DFT results

Cs$_{2}$Sn$_{2}$IBr$_{5}$ (Pmc2$_{1}$) | r²SCAN+rVV10 | cell volume V: 784.2 Å³ | number of atoms in the cell: 20
MgZnHg$_{2}$O$_{4}$ (P$\bar{1}$) | HSE06 hybrid DFT | cell volume V (8 atoms): 106.4 Å³